Computed values

At the r2SCAN meta-GGA level, BaMo3Se3 (space group P63/m, No. 176) shows a cell volume V of 318.1 Å³ and a number of formula units Z of 2. According to DFT-LDA, Ge7Si (space group R3m, No. 160) has a cell volume V (hexagonal axes) of 516.3 Å³, a number of atoms in the cell of 24 and a volume per atom of 21.51 Å³. At the r2SCAN meta-GGA level, Al3SbTe2 (space group C2/m, No. 12) shows a cell volume V of 292.4 Å³ and a number of formula units Z of 2. At the DFT (PBEsol) level, MoWO6 (space group Amm2, No. 38) shows a cell volume V of 223.7 Å³, a number of formula units Z of 2 and a volume per atom of 13.98 Å³. At the DFT (PBEsol) level, RhPd4Ni4 (space group I4/mmm) shows a cell volume V of 230.1 Å³ and a number of formula units Z of 2. According to DFT (PBE), HfSc3N4 (space group Pm-3m, No. 221) has a cell volume V of 91.75 Å³, a number of atoms in the cell of 8 and a volume per atom of 11.47 Å³. According to SevenNet-l3i5+D3(BJ) (machine-learned potential), potassium metatantalate (space group Pm-3m, No. 221) has a cell volume V (5 atoms) of 64.47 Å³. At the rigid-ion Morse (force field) level, TiSi3O8 (space group Immm, No. 71) shows a cell volume V of 213.0 Å³, a number of formula units Z of 2 and a volume per atom of 8.876 Å³. According to DFT (PBE), Cs4NbPtF12 (space group P-3m1) has a cell volume V of 386.6 Å³ and a number of atoms in the cell of 18. At the r²SCAN+SOC level, VMoAlGe3 (space group Cm) shows a cell volume V of 354.1 Å³ and a number of formula units Z of 4. At the DFT-LDA level, KTaMoO6 (space group R3m, No. 160) shows a cell volume V (hexagonal axes, Z = 3) of 348.8 Å³. According to Stillinger-Weber (force field), Cd4SSe2Te (space group R3m, No. 160) has a cell volume V (hexagonal axes, 24 atoms) of 681.2 Å³ and a volume per atom of 28.38 Å³. According to HSE06 hybrid DFT, CsClF4 (space group Cmmm) has a cell volume V of 251.2 Å³, a number of atoms in the cell of 12 and a volume per atom of 20.93 Å³. At the PET-MAD-S 1.6 (machine-learned potential) level, SiGe (space group P3m1, No. 156) shows a cell volume V of 171.6 Å³ and a number of formula units Z of 4. According to HSE06 hybrid DFT, aluminum orthoarsenate (space group I-4, No. 82) has a cell volume V (12 atoms) of 202.1 Å³. At the r²SCAN+rVV10 level, LaBiO2Te (space group I41/amd, No. 141) shows a cell volume V of 840.8 Å³, a number of formula units Z of 8 and a volume per atom of 21.02 Å³. At the r²SCAN+rVV10 level, TlCl (space group Cmcm) shows a cell volume V (8 atoms) of 234.9 Å³. At the HISS level, LaHgHfBi3 (space group P21/m, No. 11) shows a cell volume V of 349.9 Å³ and a number of formula units Z of 2. According to DFT (PBEsol), hafnium zirconate (space group P21, No. 4) has a cell volume V of 137.5 Å³ and a number of atoms in the cell of 12. According to HSE12, A15 V3Pd has a cell volume V of 107.5 Å³ and a number of formula units Z of 2. According to HSE06 hybrid DFT, Zr5TaRu8Ga2 (space group P2/m) has a cell volume V (16 atoms) of 255.8 Å³ and a volume per atom of 15.99 Å³. At the r2SCAN meta-GGA level, InGaNSb (space group P3m1, No. 156) shows a cell volume V of 166.2 Å³, a number of atoms in the cell of 8 and a volume per atom of 20.77 Å³. At the r2SCAN meta-GGA level, LuZrFeGe2 (space group C2/m, No. 12) shows a cell volume V of 350.5 Å³, a number of atoms in the cell of 20 and a volume per atom of 17.53 Å³. According to vdW-DF-cx, arsenic sulfoiodide (space group Pnma, No. 62) has a cell volume V (12 atoms) of 309.7 Å³. At the r2SCAN meta-GGA level, LaMgAl3 (space group I4mm) shows a cell volume V of 224.6 Å³ and a number of atoms in the cell of 10. At the PBE+D3(BJ) level, MoSeTe (space group Pm) shows a cell volume V of 268.4 Å³, a number of atoms in the cell of 12 and a volume per atom of 22.37 Å³. According to DFT (PBE), cobaltous chloride (space group R-3m, No. 166) has a cell volume V (hexagonal axes) of 218.2 Å³ and a number of formula units Z of 3. At the PBEsol+D4 level, GaAlNSb (space group Pmn21, No. 31) shows a cell volume V of 136.8 Å³, a number of atoms in the cell of 8 and a volume per atom of 17.10 Å³. At the HSE06 hybrid DFT level, LiFeF4 (space group Cmmm, No. 65) shows a cell volume V (Z = 2) of 133.0 Å³. According to r²SCAN+rVV10, HgCdSe2 (space group I-42d) has a cell volume V of 459.0 Å³ and a number of formula units Z of 4. At the r²SCAN+rVV10 level, Ta5Te8 (space group C2/m) shows a cell volume V (26 atoms) of 665.1 Å³. According to r2SCAN meta-GGA, CaB2S4 (space group Cc, No. 9) has a cell volume V of 533.4 Å³ and a number of atoms in the cell of 28.